First-principles data

amorphous Zr89Hf11 oxide / r2SCAN+rVV10 (remark: a learned potential made the glass) / isochoric specific heat capacity from harmonic phonons at 100 K 0.165 J/(g K) / isochoric specific heat capacity from harmonic phonons at 150 K 0.261 J/(g K) / isochoric specific heat capacity from harmonic phonons at 200 K 0.335 J/(g K) / isochoric specific heat capacity from harmonic phonons at 250 K 0.389 J/(g K) / isochoric specific heat capacity from harmonic phonons at 300 K 0.428 J/(g K) / isochoric specific heat capacity from harmonic phonons at 400 K 0.477 J/(g K)
amorphous Al₀.₅₇Si₀.₂₃K₀.₂O₁.₄₂ / r2SCAN+rVV10 (remark: a learned potential made the glass; the cells have voids) / isochoric specific heat capacity from harmonic phonons at 500 K 0.956 J/(g K) / isochoric specific heat capacity from harmonic phonons at 600 K 1.01 J/(g K)
amorphous Co₀.₈₃Zr₀.₁Ta₀.₀₇ / DFT (r2SCAN) (remark: a learned potential made the glass; some cells are partly ordered) / isochoric specific heat capacity from harmonic phonons at 500 K 0.344 J/(g K) / isochoric specific heat capacity from harmonic phonons at 600 K 0.346 J/(g K)
amorphous Al₀.₇₄Hf₀.₂₆O₁.₆₃ / r2SCAN+rVV10 (remark: a learned potential made the glass) / isochoric specific heat capacity from harmonic phonons at 500 K 0.603 J/(g K) / isochoric specific heat capacity from harmonic phonons at 600 K 0.631 J/(g K)
amorphous Mo₀.₅₂Ta₀.₂₆Si₀.₂₂ / DFT (r2SCAN) (remark: a learned potential made the glass) / isochoric specific heat capacity from harmonic phonons at 100 K 0.140 J/(g K) / isochoric specific heat capacity from harmonic phonons at 150 K 0.180 J/(g K) / isochoric specific heat capacity from harmonic phonons at 200 K 0.202 J/(g K) / isochoric specific heat capacity from harmonic phonons at 250 K 0.214 J/(g K) / isochoric specific heat capacity from harmonic phonons at 300 K 0.222 J/(g K) / isochoric specific heat capacity from harmonic phonons at 400 K 0.230 J/(g K)
amorphous boron silicon oxynitride (B₀.₅₈Si₀.₄₂O₁.₅₃₇N₀.₁₁₆) / r2SCAN+rVV10 (remark: a learned potential made the glass; the cells have voids) / isochoric specific heat capacity from harmonic phonons at 500 K 1.09 J/(g K) / isochoric specific heat capacity from harmonic phonons at 600 K 1.18 J/(g K)
amorphous Si50K30P20 oxide / r2SCAN+rVV10 (remark: a learned potential made the glass) / isochoric specific heat capacity from harmonic phonons at 100 K 0.328 J/(g K) / isochoric specific heat capacity from harmonic phonons at 150 K 0.460 J/(g K) / isochoric specific heat capacity from harmonic phonons at 200 K 0.567 J/(g K) / isochoric specific heat capacity from harmonic phonons at 250 K 0.655 J/(g K) / isochoric specific heat capacity from harmonic phonons at 300 K 0.728 J/(g K) / isochoric specific heat capacity from harmonic phonons at 400 K 0.839 J/(g K)
amorphous silicon aluminum calcium oxynitride (Si₀.₆₅Al₀.₃Ca₀.₀₅O₀.₆₈₆N₀.₇₄₃) / r2SCAN+rVV10 (remark: a learned potential made the glass) / isochoric specific heat capacity from harmonic phonons at 100 K 0.207 J/(g K) / isochoric specific heat capacity from harmonic phonons at 150 K 0.363 J/(g K) / isochoric specific heat capacity from harmonic phonons at 200 K 0.504 J/(g K) / isochoric specific heat capacity from harmonic phonons at 250 K 0.623 J/(g K) / isochoric specific heat capacity from harmonic phonons at 300 K 0.723 J/(g K) / isochoric specific heat capacity from harmonic phonons at 400 K 0.870 J/(g K)
amorphous Sn40Ga36Al24 oxide / r2SCAN+rVV10 (remark: a learned potential made the glass) / isochoric specific heat capacity from harmonic phonons at 100 K 0.175 J/(g K) / isochoric specific heat capacity from harmonic phonons at 150 K 0.272 J/(g K) / isochoric specific heat capacity from harmonic phonons at 200 K 0.351 J/(g K) / isochoric specific heat capacity from harmonic phonons at 250 K 0.412 J/(g K) / isochoric specific heat capacity from harmonic phonons at 300 K 0.458 J/(g K) / isochoric specific heat capacity from harmonic phonons at 400 K 0.519 J/(g K)
amorphous As40Te34Se26 / r2SCAN+rVV10 (remark: a learned potential made the glass) / isochoric specific heat capacity from harmonic phonons at 500 K 0.262 J/(g K) / isochoric specific heat capacity from harmonic phonons at 600 K 0.263 J/(g K)
amorphous Co65Fe15B13Ta7 / DFT (r2SCAN) (remark: a learned potential made the glass) / isochoric specific heat capacity from harmonic phonons at 500 K 0.392 J/(g K) / isochoric specific heat capacity from harmonic phonons at 600 K 0.397 J/(g K)
amorphous aluminum silicon oxynitride (Al₀.₅₄Si₀.₄₆O₀.₇₀₉N₀.₆₈₁) / r2SCAN+rVV10 (remark: a learned potential made the glass) / isochoric specific heat capacity from harmonic phonons at 100 K 0.207 J/(g K) / isochoric specific heat capacity from harmonic phonons at 150 K 0.369 J/(g K) / isochoric specific heat capacity from harmonic phonons at 200 K 0.515 J/(g K) / isochoric specific heat capacity from harmonic phonons at 250 K 0.639 J/(g K) / isochoric specific heat capacity from harmonic phonons at 300 K 0.741 J/(g K) / isochoric specific heat capacity from harmonic phonons at 400 K 0.889 J/(g K)